Computed values

Task: estimate the r²SCAN result for CaSi(PO4)2 [P-3].
Answer: theoretical band gap 6.8 eV